r²SCAN with HSE06 band edges run on SiC [P3m1], P on Si's site, site 1b at 1/3 2/3 0.6 finished: (0/+) CTL below the CBM = 0.05 eV [measured: SiC (6H, P63mc): defect level below the conduction band = 0.085 eV (for P, donor, shallower of two levels)]
r²SCAN+rVV10 with HSE06 band edges run on ZrS3 [P21/m], N on S's site, site 2e at 0.63 0.25 0.83 finished: (+/2+) CTL below the CBM = 1.87 eV, (0/+) CTL above the VBM = 0.59 eV, (0/+) CTL below the CBM = 1.40 eV, (-/0) CTL above the VBM = 1.25 eV, (-/0) CTL below the CBM = 0.73 eV
r²SCAN with HSE06 band edges run on monoclinic HfO2 [P21/c], Gd on Hf's site (remark: 4f levels left out) finished: (-/0) CTL below the CBM = 4.95 eV
r²SCAN with HSE06 band edges run on lithium orthoborate (Li3BO3) [P21/c], cobalt incorporated on the lithium sublattice (CoLi), site 4e at 0.01 0.23 0.48 finished: (+/2+) CTL below the CBM = 6.55 eV, (0/+) CTL above the VBM = 3.74 eV, (0/+) CTL below the CBM = 3.53 eV, (-/0) CTL above the VBM = 5.57 eV, (-/0) CTL below the CBM = 1.70 eV